Simulation summary

Calculations on In$_2$GeSe (I$\bar{4}$2d, No. 122) with r²SCAN+rVV10 yield a unit-cell volume of 466.9 Å³ and a number of atoms in the cell of 16. With HSE06, we obtain for B$_2$PSb (C2/m, No. 12) a unit-cell volume (8 atoms) of 101.3 Å³. With SOGGA, we obtain for LaIr$_2$Al$_2$ (I4/mmm, No. 139) a unit-cell volume of 184.5 Å³, a number of atoms in the cell of 10 and a volume per atom of 18.45 Å³. With r2SCAN, we obtain for PdTl (Pm$\bar{3}$m, No. 221) a unit-cell volume (Z = 1) of 38.12 Å³. Calculations on Ga$_2$GeS (I$\bar{4}$2d, No. 122) with SevenNet-0 (machine-learned potential) yield a unit-cell volume of 366.0 Å³ and a number of formula units Z of 4. Calculations on Cs$_2$SiP$_2$ (Ibam, No. 72) with r2SCAN yield a unit-cell volume (20 atoms) of 668.8 Å³ and a volume per atom of 33.44 Å³. With AM05, we obtain for rock-salt CaTe a unit-cell volume of 253.0 Å³ and a number of formula units Z of 4. With r2SCAN, we obtain for B1 PbTe a unit-cell volume (8 atoms) of 279.2 Å³. Calculations on Au$_2$In (I4/mmm, No. 139) with PBEsol yield a unit-cell volume (Z = 2) of 112.3 Å³. Calculations on AuSn$_5$Sb$_4$ (I4/mmm, No. 139) with r²SCAN+rVV10 yield a unit-cell volume (20 atoms) of 545.2 Å³. With PBE+D3(BJ), we obtain for demicheleite-(Br) (BiSBr) a unit-cell volume (12 atoms) of 321.6 Å³. Calculations on CdCuCl$_4$ (I$\bar{4}$, No. 82) with MACE-MPA-0 (machine-learned potential) yield a unit-cell volume (Z = 2) of 375.4 Å³ and a volume per atom of 31.28 Å³. With PBEsol, we obtain for MnCoHfSi2 (I-4m2) a unit-cell volume (Z = 2) of 133.7 Å³ and a volume per atom of 13.37 Å³. With r2SCAN, we obtain for SrCaZr$_{10}$Bi$_2$N$_5$ (Cmcm, No. 63) a unit-cell volume of 1528 Å³, a number of atoms in the cell of 76 and a volume per atom of 20.11 Å³. With HISS, we obtain for In$_4$N$_3$As (P3m1, No. 156) a unit-cell volume (Z = 1) of 141.8 Å³. With r2SCAN, we obtain for AgHgInS3 (Cm) a unit-cell volume of 301.5 Å³, a number of atoms in the cell of 12 and a volume per atom of 25.12 Å³. Calculations on Hf$_2$PdSi$_2$ (Immm, No. 71) with r2SCAN yield a unit-cell volume (Z = 2) of 164.8 Å³ and a volume per atom of 16.48 Å³. Calculations on CrNi$_2$ (Cmcm, No. 63) with r2SCAN yield a unit-cell volume (Z = 4) of 133.1 Å³. Calculations on AsNO (I212121) with LDA yield a unit-cell volume (Z = 4) of 173.9 Å³ and a volume per atom of 14.50 Å³. Calculations on SrGe$_2$ (I4/mmm, No. 139) with PBE yield a unit-cell volume (Z = 2) of 178.4 Å³ and a volume per atom of 29.74 Å³. With r²SCAN+U, we obtain for NiAsO$_2$ (P1, No. 1) a unit-cell volume of 107.2 Å³ and a number of atoms in the cell of 8. With PBEsol, we obtain for SrZnCdGa$_2$ (C2, No. 5) a unit-cell volume (Z = 2) of 210.9 Å³. With PBEsol+U, we obtain for BaSrTi$_2$O$_6$ (Fm$\bar{3}$m, No. 225) a unit-cell volume of 499.7 Å³, a number of atoms in the cell of 40 and a volume per atom of 12.49 Å³. Calculations on Ti$_4$CN (Imma, No. 74) with r2SCAN yield a unit-cell volume of 308.2 Å³ and a number of formula units Z of 4.